Within r²SCAN, Ag5 Pd4 in No. 12 is found to have a calculated Eg of 0.00 eV. Ag2 Ir1 Mg8 in No. 12 was studied in r²SCAN, where its Vzz(Ag) equals 4.10 ×10²¹ V/m² and its Ag-site field-gradient asymmetry parameter equals 0.54. Cu2Ti3Sb(PO4)6 in R3 was studied in r²SCAN+U, where its Vzz(Sb) equals 0.32 ×10²¹ V/m², its Sb-site field-gradient asymmetry parameter equals 0.00, its abs(CQ) for Sb equals 4.20 MHz and its position of the highest-frequency peak in the antimony NQR spectrum equals 1.26 MHz. Within r²SCAN with HSE06 band edges, F_O in B2 In1 O6 Sc1 in No. 148 (Δμ at the growth limit of lowest defect ΔHf) (remark: further charges may be stable) is found to have an E_form at the VBM (q = +1) of -2.29 eV. Electrons in HfGeSe in P4/nmm was studied in HSE06 + SOC, where its S at carrier concentration 1e+18 cm⁻³ and T = 300 K equals 13 μV K⁻¹, its S at carrier concentration 1e+19 cm⁻³ and T = 300 K equals 10 μV K⁻¹ and its S at carrier concentration 1e+21 cm⁻³ and T = 300 K equals -49 μV K⁻¹. Ag1 In1 S4 Si1 in No. 82 was studied in r²SCAN, where its shear modulus of elasticity equals 15 GPa and its Young's modulus E equals 39 GPa. Within GW (G₀W₀@r²SCAN), SrCa3O4 in Pm-3m is found to have a calculated minimum vertical gap between the valence and conduction bands of 6.09 eV, a quasi-particle pole strength at the valence band top of 0.77, a quasi-particle pole strength at the conduction band bottom of 0.84, a calculated E_gap with SO coupling of 6.06 eV and a calculated min. direct gap (incl. SOC) of 6.06 eV. Within r²SCAN, YV2Fe10 in Immm is found to have a ⟨q_Bader⟩(Y) of 1.65 e, a ⟨q_Bader⟩(V) of 0.72 e and a ⟨q_Bader⟩(Fe) of -0.31 e. Within r²SCAN, Mo5 Si2 V1 in No. 115 is found to have a V/N of 14.3 Å^3/atom. Within r²SCAN, Ca5 Rh2 Zn5 in No. 12 is found to have a bare conduction-electron plasma energy Ep of 3.70 eV, a smallest principal Drude plasma energy ħω_p of 2.95 eV, a lowest plasmon energy of 11.04 eV, a negative of the ratio of the real to the imaginary part of the permittivity at 633 nm of 0.48, a solar absorptance at zero transmittance of 35 % and a T_vis of a 10 nm film of 36 %. Within r²SCAN, Ga4 Hf2 Ta3 in No. 14 is found to have a mean Bader atomic volume of hafnium of 15.5 Å^3, a mean Bader atomic volume of tantalum of 17.1 Å^3 and a mean Bader atomic volume of gallium of 18.6 Å^3. Holes in the valence band of Hg3 Se2 Te1 in No. 9 was studied in HSE06 + SOC, where its peak thermoelectric power factor per relaxation time at 300 K equals 4.6 ×10¹⁰ W/(m K² s), its peak thermoelectric power factor per relaxation time at 600 K equals 15 ×10¹⁰ W/(m K² s) and its peak thermoelectric power factor per relaxation time at 900 K equals 27 ×10¹⁰ W/(m K² s). Within r²SCAN, Eu1 La1 N3 in No. 63 is found to have a calculated Eg of 0.00 eV. Within r²SCAN, Ag8 Ca3 Ga3 in No. 71 is found to have a number of 4d electrons per silver atom in filled states of 9.8, a silver 4d band centre (filled states only, Fermi level at zero) of -5.07 eV, a number of 4s electrons per gallium atom in filled states of 1.5, a gallium 4s band centre (filled states only, Fermi level at zero) of -6.17 eV, a number of 4p electrons per gallium atom in filled states of 2.6 and a gallium 4p band centre (filled states only, Fermi level at zero) of -2.97 eV. Within r²SCAN, Ba2 Ge1 Si2 in No. 12 is found to have a C_abs/V of a small sphere in water (400–700 nm) of 15 μm²/μm³ and a C_abs/V of a small sphere in water (700–1350 nm) of 6.6 μm²/μm³. Au1 Cs2 O1 Zn1 in No. 11 was studied in r²SCAN+rVV10, where its L* value equals 56, its redness (a*) equals 10, its CIELAB b* equals 0.00 and its metric chroma C*ab equals 10.